Calculated properties

Compound, Symmetry, System, Theory, Remark, Peak τ-scaled power factor σS²/τ at 300 K [×10¹⁰ W/(m K² s)], Peak τ-scaled power factor σS²/τ at 600 K [×10¹⁰ W/(m K² s)], Peak τ-scaled power factor σS²/τ at 900 K [×10¹⁰ W/(m K² s)]
K3VO3S, P21/m, electrons, r²SCAN with spin–orbit coupling, "The electrons are so heavy that they may hop rather than move in bands, which the calculation assumes", 9.6, 9.0, 7.8
Rh₃ZrB, "Pm3̄m, No. 221", p-type transport, HSE06 with spin–orbit coupling, -, 19, 46, 72
BaBe₂B₂O₆, "Fddd, No. 70", p-type transport, HSE06 with spin–orbit coupling, -, 13, 27, 31
CdSiAsP, "Cc, No. 9", electron carriers, r²SCAN with spin–orbit coupling, -, 13, 45, 81
SnHgSe, "P3m1, No. 156", p-type transport, HSE06 with spin–orbit coupling, -, 5.9, 16, 25
Ta₆Sr₃Si₄O₂₆, "P6̄2m, No. 189", p-type transport, HSE06 with spin–orbit coupling, "The holes are so heavy that they may hop rather than move in bands, which the calculation assumes", 7.3, 6.2, 7.2
NaHgCl3, Pnma, electrons, r²SCAN with spin–orbit coupling, -, 3.2, 7.9, 12
Sr₃TeSe₂, "Immm, No. 71", p-type transport, HSE06 with spin–orbit coupling, -, 4.3, 14, 25